Simulation summary

Task: estimate the r2SCAN result for Ti₆Al₇ intermetallic (#166).
Answer: second-order elastic constant C11 258 GPa, second-order elastic constant C12 40.0 GPa, second-order elastic constant C13 56.3 GPa, second-order elastic constant C33 217 GPa, second-order elastic constant C44 92.8 GPa and second-order elastic constant C14 -5.0 GPa

Task: estimate the r2SCAN+rVV10 result for GeSSb (#52) (at 600 K).
Answer: wavenumber below which modes carry 50% of the heat in a polycrystal with 100 nm grains 32 cm^-1 and wavenumber below which modes carry 90% of the heat in a polycrystal with 100 nm grains 88 cm^-1

Q: What does phonons at Γ and the response to a field (r2SCAN+rVV10) give for AgAs₂AuTe₂ (#2)?
A: The static relative permittivity supplied to AMSET is 33.4 and the effective polar optical phonon energy is 13 meV.

Task: estimate the r2SCAN result for BaCa2MgSe4 (Cmcm).
Answer: a-axis length 4.280 Å, unit-cell parameter b 14.43 Å and unit cell dimension c 14.65 Å

Task: estimate the r2SCAN+rVV10 result for KGdS2 (R-3m).
Answer: square root of the per-axis mean-square displacement (MSD) of K at 0 K 0.059 Å, square root of the per-axis mean-square displacement (MSD) of Gd at 0 K 0.035 Å and square root of the per-axis mean-square displacement (MSD) of S at 0 K 0.052 Å

Q: What does r2SCAN+U shifted to the HSE06 gap give for Mo₂O₁₅P₄ (#14)?
A: The refractive index n along [100] at λ = 589 nm is 1.72, the refractive index along c* at a wavelength of 589 nm is 1.80 and the n_b(589 nm) is 1.83.

Task: estimate the r2SCAN+rVV10 result for Ta₃Pd₆Hg₂ intermetallic (#71).
Answer: formation enthalpy -0.4 eV/atom

Q: What does r2SCAN give for Ag5ZnGa2 (Pbam)?
A: The ratio of absorption cross-section to particle volume for a small sphere suspended in water at wavelengths of 400 to 700 nm is 19 μm²/μm³ and the ratio of absorption cross-section to particle volume for a small sphere suspended in water at wavelengths of 700 to 1350 nm is 1.3 μm²/μm³.

Q: What does r2SCAN give for the (101) surface of La3GaOS5 (Pnma) (ending in LaGaS2 over S, from the bulk band edges)?
A: The surface EA is 4.3 eV.

Q: What does r2SCAN+rVV10 give for tantalum iridium telluride (TaIrTe₄) (#8)?
A: The R(450 nm) is 40 %, the R(550 nm) is 38 %, the R(633 nm) is 42 % and the R(650 nm) is 41 %.

Task: estimate the mBEEF result for CaAu2SiGe (Fmm2).
Answer: density of states N(E) averaged over approximately E_F ± 0.4 eV 0.287 states/eV per atom

Task: estimate the r2SCAN result for Cu₅Au intermetallic (#65).
Answer: magnetic moment per atom 0.0 Bohr magnetons per atom

Q: What does r2SCAN give for Ga in place of Si at the interface of ScSi(010) on Si(001) (1.69×10¹⁴ per cm²) (remark: the reference site may not be converged; a lone dopant may differ; an idealized interface; this method failed its lab check)?
A: The solute segregation energy ΔE_seg referenced to a bulk-like site in Si is -1.13 eV, the impurity segregation energy (interface minus bulk ScSi) is -0.76 eV and the site energy inside ScSi with respect to that inside Si is -0.36 eV.

Q: What does r2SCAN give for V₃Al₂ intermetallic (#15)?
A: The ε_2 at 0.5 eV excluding the intraband (Drude) term is 66, the ε_2 at 0.75 eV excluding the intraband (Drude) term is 49, the ε_2 at 1 eV excluding the intraband (Drude) term is 40, the ε_2 at 1.25 eV excluding the intraband (Drude) term is 36, the ε_2 at 1.5 eV excluding the intraband (Drude) term is 31 and the ε_2 at 2 eV excluding the intraband (Drude) term is 27.

Task: estimate the r2SCAN result for Ni₂RhCu₆ intermetallic (#187).
Answer: computed energy gap 0.0 eV

Task: estimate the HSE06, on the structure from r2SCAN result for brookite TiO2 (Pbca).
Answer: ε_∞ (HSE06) 5.59
When TiO2 (rutile, P42/mnm) is measured, the electronic permittivity is 7.33 (low temperature).

Q: What does r2SCAN+U+rVV10 give for As₂Mn₂₃O₅₀ (#148)?
A: The bulk modulus is 56 GPa.

Task: estimate the r2SCAN+U result for potassium copper phosphate (KCuPO₄) (#61).
Answer: Néel point 17 K, T_MFA 65 K, θ_CW -66 K, total magnon bandwidth W_mag 33 meV and maximum spin wave speed c_max 15 km/s

Task: estimate the r2SCAN result for Zr2Au6In (C2/m).
Answer: G 35.7 GPa, elastic modulus (E) 99.0 GPa, Poisson ratio 0.39, mass density 14.5 g/cm3, bulk modulus (K) 143 GPa and elastic anisotropy (universal index) 3.0

Q: What does r2SCAN+rVV10 give for lithium thallium technetium chloride (LiTlTcCl₆) (#163)?
A: The highest lattice vibrational frequency is 374 cm^-1.

Task: estimate the r2SCAN+rVV10 result for Li2Pb2US6 (C2/m).
Answer: electric field gradient V_zz at Li -0.092 ×10²¹ V/m², Li quadrupolar asymmetry parameter η_Q 0.49, absolute value of the nuclear quadrupole coupling constant of lithium 0.089 MHz, highest pure quadrupole resonance frequency of lithium 0.046 MHz, electric field gradient V_zz at Pb 10.9 ×10²¹ V/m² and Pb quadrupolar asymmetry parameter η_Q 0.15

Q: What does r2SCAN give for the (201̄) facet of Au₄In intermetallic (#12) (top layer a half layer of In, then Au)?
A: The work function is 4.6 eV.

Task: estimate the r2SCAN result for niobium vanadium gallium carbide (Nb₂V₄Ga₃C₃) (#15).
Answer: partial DOS of Nb 4d states at E_F per eV and Nb atom 0.66, partial DOS of V 3d states at E_F per eV and V atom 1.12, partial DOS of Ga 4s states at E_F per eV and Ga atom 0.010, partial DOS of Ga 4p states at E_F per eV and Ga atom 0.15 and partial DOS of C 2p states at E_F per eV and C atom 0.055

Task: estimate the PBEsol with spin–orbit coupling result for ScSn₂ intermetallic (#141).
Answer: electron–phonon mass-enhancement parameter λ 0.40, relative contribution of the three lowest phonon branches to λ 13 %, superconducting T_c 0.25 K, superconducting Tc from anisotropic theory 0.27 K, superconducting transition temperature from the McMillan formula 0.30 K and Tc (Allen-Dynes) 0.30 K

Q: What does r2SCAN give for a NbCr₂ contact on InP(001)?
A: The interface energy E_int is 0.14 J m-2.

Q: What does r2SCAN give for As₂BiP₃Y₆ (#12)?
A: The G is 54.2 GPa, the elastic modulus (E) is 133 GPa, the Poisson ratio is 0.22, the mass density is 5.49 g/cm3, the bulk modulus (K) is 80.4 GPa and the elastic anisotropy (universal index) is 0.50.

Task: estimate the r2SCAN result for As₄Co₂HfPd₂Zr₂ (#6).
Answer: plasma energy 0.95 eV, RMS Fermi velocity 1.45 ×10⁵ m/s, ρλ 88.1 ×10⁻¹⁶ Ω m², smallest principal plasma frequency 0.89 eV, highest plasma frequency ω_p in any direction 1.01 eV and product of resistivity and electron mean free path along the most favourable axis 81.2 ×10⁻¹⁶ Ω m²

Task: estimate the r2SCAN result for AsBSi₂ (#122) (at 600 K).
Answer: cubic anharmonic force as a percentage of the harmonic force at classical thermal displacements 18, 4ph percentage of the scattering rate of heat-carrying modes 10 and tunnelling contribution as a percentage of thermal conductivity 1

Q: What does r2SCAN and HSE06 give for C₂ClN₂NiRb (#139)?
A: The strongest infrared line wavenumber is 2202 cm^-1, the IR intensity of the most intense mode is 414 km/mol, the combined IR intensity of all vibrational modes is 837 km/mol and the highest polar longitudinal optical phonon frequency is 2208 cm^-1.

Task: estimate the r2SCAN result for CCaK₃O₇P (#11).
Answer: energy above hull (E_hull) 0.0 meV atom⁻¹, cohesive energy 5.17 eV/atom and mass density 2.60 g/cm3

Task: estimate the r2SCAN result for CaLaRhGa intermetallic (#38).
Answer: G 21.3 GPa, elastic modulus (E) 56.6 GPa, Poisson ratio 0.33, mass density 5.87 g/cm3, bulk modulus (K) 53.6 GPa and elastic anisotropy (universal index) 0.40

Q: What does HSE06 give for RbSiH (P21/m)?
A: The computed energy gap is 1.3 eV.